| formula | space group | functional | magnetic moment [μB per formula unit] |
|---|---|---|---|
| CaZn2N2 | P-3m1 | HSE06 | 0.00 |
| RbRh3Pb2 | P6/mmm | r2SCAN | 0.00 |
| rhombohedral Al4C3 | - | rev-vdW-DF2 | 0.00 |
| Li3Ca4Al2H9 | I4mm | r2SCAN | 0.00 |
| orthorhombic Lu3Y2Ge3 | Cmcm, no. 63 | r2SCAN | 0.00 |
| monoclinic CaAgHgScO4 | P2/m, no. 10 | r2SCAN | 0.00 |
| monoclinic Rb4Ni2O5 | P2_1/c, no. 14 | PBE+U | 0.00 |
| tetragonal Co2Pt3 | I4/mmm, no. 139 | r2SCAN | 5.28 |